Crystal & Symmetry & Method & Result \\
\hline
Ba$_5$Pb$_{11}$F$_{32}$ & Pm & PBE0 & cell volume (48 atoms) 823.7 Å³; volume per atom 17.16 Å³ \\
NaCdGe & P2$_1$/c & DFT (r2SCAN) & cell volume (12 atoms) 281.0 Å³; volume per atom 23.42 Å³ \\